formula & space group & system & functional & remark & result \\
\hline
Li2ThCl8 & C2/m, No. 12 & - & HSE06 & - & computed Eg (1L) 4.17 eV \\
NiPd3Si4 & P21/m, No. 11 & dilute B_Si center & r2SCAN & with a chemical potential of 0.0 eV for the replaced atom & heat of solution with respect to the pure elemental solute 1.41 eV \\
ZnBeS2 & Cm, No. 8 & - & r2SCAN & - & bulk modulus divided by modulus of rigidity 1.82; longitudinal wave velocity 6.64 km/s; vt 3.74 km/s; Debye sound velocity vD 4.16 km/s; Debye temperature 482 K; lower limit of lattice thermal conductivity 1.2 W/m-K \\
LaPdSbO6 & P-31c & - & r2SCAN & - & me* in the ab plane 2.9 m0; me*[001] 4.0 m0 \\
iron(III) tantalate & Cmmm, No. 65 & - & r2SCAN+U & - & me*[001] 1.4 m0; effective mass of electrons along the crystallographic b axis 9.1 m0; a-axis electron effective mass 16 m0 \\
Ti2Ni12P7 & P-6, No. 174 & - & r2SCAN & - & CIELAB lightness L* 74; CIELAB red-green coordinate a* 2; CIELAB b* 0.00; CIELAB chroma C* 2 \\
NaBa2Al2H11 & I4/mmm, No. 139 & - & G0W0 with the Bethe-Salpeter equation (from r2SCAN) & - & computed Eg^opt (G0W0+BSE) 4.36 eV; lowest direct exciton energy (G0W0+BSE) 4.36 eV; computed electron–hole binding energy counted in the optical gap E_opt 0.47 eV \\
LaZn3Si & I4mm, No. 107 & (100) face, 6.2 Å film & BEEF-vdW & doubtful: it includes the strain energy of another functional's geometry & surface energy σ 1.15 J m-2 \\